Task: estimate the EAM (force field) result for Ti3WFe2 in P4/mmm, No. 123.
Answer: unit cell volume (6 atoms) 90.01 Å³ and volume per atom 15.00 Å³

Task: estimate the r2SCAN result for TaPt in P4/mmm, No. 123.
Answer: unit cell volume 32.23 Å³ and number of atoms in the cell 2